- lithium gallate [I-42d]: HSE06 conventional cell volume (16 atoms) 172.3 Å³, volume per atom 10.77 Å³
- PbSb2O6-type CaSb2O6 [P-31m]: r2SCAN cell volume V 120.4 Å³, number of formula units Z 1